TiAl (Pmma) | r2SCAN | C11: 220 GPa | C12: 77.6 GPa | C13: 55.6 GPa | C22: 194 GPa | C23: 72.7 GPa | C33: 211 GPa
monoclinic GaCdCuS₃ (#8) | r2SCAN | C46: -7.7 GPa
triclinic AlGe (#2) | r2SCAN | C24: -5.4 GPa | C25: -2.8 GPa | C26: -5.2 GPa | C34: -13.9 GPa | C35: -12.9 GPa | C36: -2.0 GPa
monoclinic C₆H₅BrN₂O (#14) | r2SCAN+rVV10 | C46: -0.6 GPa